[r²SCAN] MgMnTe₂ (R3m): Curie–Weiss temperature = -268 K
[r2SCAN+rVV10, against HSE06's band edges] Al₂BiP (I-42d), silver on the aluminum site (AgAl): acceptor transition level relative to the valence band maximum = 0.31 eV, ionization energy of the deepest defect level, measured from the nearer band edge = 0.46 eV
[r2SCAN+rVV10 with HSE06 band edges] Bi (01-12)–arsenene monolayer interface (remark: this method failed a lab check: a barrier's change between two contacts, against spectra): n-SBH = 0.707 eV, p-SBH = 1.397 eV
[PBEsol on HSE06 bands] Al7BN8 (Cm), holes: total DOS mass md* at T = 300 K = 1.9 m_0, band-edge effective density of states at T = 300 K = 6.5 ×10¹⁹ per cm³, modeled Seebeck coefficient at a carrier concentration of 1 × 10¹⁸ cm⁻³ and 300 K = 520 μV/K, modeled maximum power factor at 300 K = 15 μW/(cm K²), optical dielectric constant = 4.20, static dielectric constant = 8.9